tetragonal InLaOSr₂ (#123)
functional: r2SCAN+rVV10
absorption cross section per unit volume of a small sphere in water from 400 to 700 nm: 24 μm²/μm³
absorption cross section per unit volume of a small sphere in water from 700 to 1350 nm: 5.5 μm²/μm³

cubic CNi₂Ti₄ (#227)
functional: DFT (r2SCAN)
absorption cross section per unit volume of a small sphere in water from 400 to 700 nm: 9.7 μm²/μm³
absorption cross section per unit volume of a small sphere in water from 700 to 1350 nm: 5.8 μm²/μm³

rhombohedral ordered LaIn₀.₂₅Al₀.₇₅ (#166)
functional: DFT (r2SCAN)
absorption cross section per unit volume of a small sphere in water from 400 to 700 nm: 14 μm²/μm³
absorption cross section per unit volume of a small sphere in water from 700 to 1350 nm: 3.2 μm²/μm³

Sc3ZnN (Pm-3m)
functional: DFT (r2SCAN)
absorption cross section per unit volume of a small sphere in water from 400 to 700 nm: 16 μm²/μm³
absorption cross section per unit volume of a small sphere in water from 700 to 1350 nm: 4.5 μm²/μm³

monoclinic Au₃Ga₂Mg₂ (#12)
functional: DFT (r2SCAN)
absorption cross section per unit volume of a small sphere in water from 400 to 700 nm: 12 μm²/μm³
absorption cross section per unit volume of a small sphere in water from 700 to 1350 nm: 4.0 μm²/μm³

YSc2Zr2 (P4/mbm)
functional: DFT (r2SCAN)
absorption cross section per unit volume of a small sphere in water from 400 to 700 nm: 13 μm²/μm³
absorption cross section per unit volume of a small sphere in water from 700 to 1350 nm: 4.5 μm²/μm³

monoclinic ordered SnTe₀.₂S₀.₈ (#12)
functional: r2SCAN+rVV10
absorption cross section per unit volume of a small sphere in water from 400 to 700 nm: 8.8 μm²/μm³
absorption cross section per unit volume of a small sphere in water from 700 to 1350 nm: 2.1 μm²/μm³

cubic AgInMgSc (#216)
functional: DFT (r2SCAN)
absorption cross section per unit volume of a small sphere in water from 400 to 700 nm: 16 μm²/μm³
absorption cross section per unit volume of a small sphere in water from 700 to 1350 nm: 6.2 μm²/μm³

Rh2PtSb (Immm)
functional: DFT (r2SCAN)
absorption cross section per unit volume of a small sphere in water from 400 to 700 nm: 15 μm²/μm³
absorption cross section per unit volume of a small sphere in water from 700 to 1350 nm: 4.0 μm²/μm³

tetragonal Ca₂Cu₄Ge₃Pt (#115)
functional: DFT (r2SCAN)
absorption cross section per unit volume of a small sphere in water from 400 to 700 nm: 27 μm²/μm³
absorption cross section per unit volume of a small sphere in water from 700 to 1350 nm: 4.8 μm²/μm³

rhombohedral Cu₂RhSr (#160)
functional: DFT (r2SCAN)
absorption cross section per unit volume of a small sphere in water from 400 to 700 nm: 17 μm²/μm³
absorption cross section per unit volume of a small sphere in water from 700 to 1350 nm: 6.1 μm²/μm³

rhombohedral Au₂PtSn₃ (#167)
functional: DFT (r2SCAN)
absorption cross section per unit volume of a small sphere in water from 400 to 700 nm: 14 μm²/μm³
absorption cross section per unit volume of a small sphere in water from 700 to 1350 nm: 3.7 μm²/μm³